Computed values

PBEsol+DMFT run on Ca2CuF8 in C2/m finished: electronic specific heat coefficient = 43.13 mJ/(mol K²)
r²SCAN run on Ca2PtB10 in Pbam finished: energy above the convex hull = 24 meV atom⁻¹, crystal binding energy relative to isolated atoms = 6.02 eV atom⁻¹, density of states at the Fermi energy = 0.04 per eV per atom, unrenormalized Sommerfeld coefficient γ0 = 1.3 mJ/(mol K²), density ρ = 4.65 g cm⁻³, DFT+SOC formation energy = -0.504 eV atom⁻¹
r2SCAN+rVV10 run on Cs2Hg2SnCl4 in I4/mmm finished: energy above the convex hull = 51 meV atom⁻¹, crystal binding energy relative to isolated atoms = 2.73 eV atom⁻¹, density of states at the Fermi energy = 0.05 per eV per atom, unrenormalized Sommerfeld coefficient γ0 = 1.17 mJ/(mol K²), density ρ = 5.43 g cm⁻³, DFT+SOC formation energy = -1.418 eV atom⁻¹
r²SCAN run on Zr6CN in P-31c finished: energy above the convex hull = 67 meV atom⁻¹, crystal binding energy relative to isolated atoms = 6.56 eV atom⁻¹, density of states at the Fermi energy = 0.80 per eV per atom, unrenormalized Sommerfeld coefficient γ0 = 15.12 mJ/(mol K²), density ρ = 6.36 g cm⁻³
r²SCAN run on ScZr5 in Amm2 finished: energy above the convex hull = 21 meV atom⁻¹, crystal binding energy relative to isolated atoms = 5.41 eV atom⁻¹, density of states at the Fermi energy = 0.70 per eV per atom, unrenormalized Sommerfeld coefficient γ0 = 9.84 mJ/(mol K²), density ρ = 5.88 g cm⁻³
PET-OMAD-S (machine-learned potential) run on vanadium monoselenide (VSe) in P-6m2 finished: entropy at 298.15 K = 52.20 J/(mol K)
r2SCAN+rVV10 run on Y5GeTe5 in C2/m finished: energy above the convex hull = 0.0 meV atom⁻¹, crystal binding energy relative to isolated atoms = 5.08 eV atom⁻¹, density of states at the Fermi energy = 0.22 per eV per atom, unrenormalized Sommerfeld coefficient γ0 = 5.7 mJ/(mol K²), density ρ = 5.69 g cm⁻³, DFT+SOC formation energy = -1.596 eV atom⁻¹
r²SCAN run on Ba2Au7Sb in P-4m2 finished: energy above the convex hull = 85 meV atom⁻¹, crystal binding energy relative to isolated atoms = 3.59 eV atom⁻¹, density of states at the Fermi energy = 0.30 per eV per atom, unrenormalized Sommerfeld coefficient γ0 = 7.0 mJ/(mol K²), density ρ = 11.89 g cm⁻³, DFT+SOC formation energy = -0.523 eV atom⁻¹
PBEsol+DMFT run on SrPd2Sn2 in I4/mmm finished: electronic specific heat coefficient = 6.445 mJ/(mol K²)
r2SCAN+rVV10 run on KRhNpSe3 in P2_1/m finished: energy above the convex hull = 117 meV atom⁻¹, crystal binding energy relative to isolated atoms = 4.53 eV atom⁻¹, density of states at the Fermi energy = 0.34 per eV per atom, unrenormalized Sommerfeld coefficient γ0 = 4.74 mJ/(mol K²), density ρ = 6.17 g cm⁻³, DFT+SOC formation energy = -1.215 eV atom⁻¹
r²SCAN run on YHf2Co9 in R-3m finished: energy above the convex hull = 30 meV atom⁻¹, crystal binding energy relative to isolated atoms = 5.12 eV atom⁻¹, density of states at the Fermi energy = 1.09 per eV per atom, unrenormalized Sommerfeld coefficient γ0 = 30.7 mJ/(mol K²), density ρ = 9.96 g cm⁻³, DFT+SOC formation energy = -0.178 eV atom⁻¹
r²SCAN run on Sc3Zn9Ga2 in Immm finished: energy above the convex hull = 57 meV atom⁻¹, crystal binding energy relative to isolated atoms = 2.56 eV atom⁻¹, density of states at the Fermi energy = 0.40 per eV per atom, unrenormalized Sommerfeld coefficient γ0 = 13.2 mJ/(mol K²), density ρ = 6.32 g cm⁻³